PBEsol+DMFT gives CoFe₂Ga₄Hf₂Ir₄Ni₃ (space group Fmm2, no. 42) a calculated bandgap energy of 0.00 eV.
r²SCAN gives Ge₄Ta₃Y₂ (space group P2₁/c, no. 14) a ρ × λ (worst axis) of 30.6 ×10⁻¹⁶ Ω m².
HSE03 gives Bi₃CsMg₄ (space group P4/mmm, no. 123) a calculated minimum direct energy gap of 1.154 eV.
r²SCAN gives Cu₂FO₄P (space group C2/c, no. 15) an energy separation from the first inflection point to the first maximum of 0.4 eV.
HSE gives a Cu-on-Ge antisite in AsCuGeS (space group R3m, no. 160) (remark: further charges may be stable) a (0/−1) CTL above the VBM of 0.07 eV and a (0/−1) CTL below the CBM of 0.32 eV.
r2SCAN with HSE06 band edges gives a Ti-on-Mg antisite in Mg₄N₄Ti (space group P1̄, no. 2) (site 2i at 0.25 0.74 0.5) (remark: further charges may be stable) an unpaired-spin count for q = +2 of 0.00 and an unpaired-spin count for q = +1 of 1.
r2SCAN with HSE06 band edges gives a S-on-Ga antisite in GaS₆Y₃ (space group Cmc2₁, no. 36) (in the growth that favours it most) a defect formation energy at the valence band maximum (q = -3) of 6.83 eV.
PET-OMAD-S (machine-learned potential) predicts that Al₆CuPt₂ (space group P3̄m1, no. 164) has a lowest zone-center optical phonon frequency (negative if imaginary) of 67.64 cm⁻¹.
r²SCAN predicts that the (0001) facet of Bi₂C₃Hf₂HgZr₂ (space group P3̄m1, no. 164) has a work function of 4.47 eV.
r2SCAN+U+rVV10 predicts that H₄Ni₃O₅ (space group P3̄m1, no. 164) has a max. atomic-sphere spin moment ms of 1.71 μ_B.
r2SCAN+rVV10 gives NH₄Al(BH₄)₄ (ammonium aluminium borohydride) (space group Fddd, no. 70) a phonon free energy Fph(50 K) of 226 meV per atom, a phonon free energy Fph(100 K) of 225 meV per atom, a phonon free energy Fph(200 K) of 220 meV per atom, a phonon free energy Fph(298 K) of 212 meV per atom, a phonon free energy Fph(600 K) of 169 meV per atom and a phonon free energy Fph(1000 K) of 78 meV per atom.
optPBE-vdW gives Si₂TiW (space group P2₁/m, no. 11) a mean atomic volume of 14.8 Å³ per atom.
HSE predicts that the (110) facet of CoIrMo₂ (space group P4/mmm, no. 123) (7.6 Å film) has a calculated bandgap energy of 0.00 eV.
r²SCAN predicts that CoP (cobalt monophosphide) (space group Cmc2₁, no. 36) has an interband imaginary permittivity ε″ at 0.5 eV of 34, an interband imaginary permittivity ε″ at 0.75 eV of 26, an interband imaginary permittivity ε″ at 1 eV of 22, an interband imaginary permittivity ε″ at 1.25 eV of 22, an interband imaginary permittivity ε″ at 1.5 eV of 26 and an interband imaginary permittivity ε″ at 2 eV of 23.
GGA-PBEsol predicts that ordered Ga₀.₇₅In₀.₂₅As₀.₅Sb₀.₅ (space group Pmm2, no. 25) has a mean atomic volume of 27.0 Å³ per atom.
r²SCAN predicts that Fe₂Ni₃Pt (space group C2/m, no. 12) has an average QTAIM atomic volume of Fe of 10.1 Å^3, an average QTAIM atomic volume of Ni of 11.2 Å^3 and an average QTAIM atomic volume of Pt of 17.8 Å^3.
r²SCAN predicts that AgB₂CuF₈ (space group P3̄m1, no. 164) has an energy above the convex hull of 65 meV per atom, a crystal binding energy relative to isolated atoms of 4.61 eV/atom and a D_calc of 3.62 g/cm^3.
r²SCAN predicts that TaNbSn (space group I4mm) has a per-atom electron population of the occupied Sn(5p) states of 2.7 and a centre of gravity of the occupied Sn 5p states with respect to the Fermi energy of -3.60 eV.
rev-vdW-DF2 gives Ge₂In₂S₅ (space group P3̄m1, no. 164) a mean atomic volume of 21.4 Å³ per atom.
r2SCAN + SOC predicts that electron transport in AsCaFO₄Zn (space group C2/c, no. 15) has a Seebeck coefficient (1e+18 cm⁻³ doping, 300 K) of -384 μV K⁻¹, a Seebeck coefficient (1e+19 cm⁻³ doping, 300 K) of -195 μV K⁻¹ and a Seebeck coefficient (1e+20 cm⁻³ doping, 300 K) of -59 μV K⁻¹.
r²SCAN predicts that BaCu2TiS4 (space group I222) (at 1.5 GPa) has a CBM effective mass of 0.88 m₀.
r²SCAN predicts that Ce₃LaN₆Pr₂ (space group C2/m, no. 12) has a DOS(EF) of 0.53 per eV per atom.
r2SCAN with HSE06 band edges gives a N atom occupying an O lattice site in O₈ScSe₂V (space group P2₁/c, no. 14) (site 4e at 0.5 0.57 0.97, in the growth that favours it most) an E_form (EF at midgap) of 3.80 eV.
AMSET without the carriers' screening of phonons (r2SCAN's bands fitted to HSE06's, with spin-orbit coupling) gives SeTeW (space group P3̄m1, no. 164) a μn at 900 K from AMSET of 80 cm² V⁻¹ s⁻¹, a peak n-type thermoelectric power factor S²σ at 900 K from AMSET of 84.4 μW/(cm K²), a thermoelectric power from AMSET for 10¹⁹ electrons/cm³ at 900 K of -539 μV K⁻¹, a maximum figure of merit zT under electron doping at 900 K using an assumed lattice thermal conductivity of 3.16, an AMSET-calculated n-type mobility at 900 K along the axis with the second-highest mobility of 90 cm² V⁻¹ s⁻¹ and a 1/τ_POP (electrons, pure crystal, 900 K) of 16.6 per ps.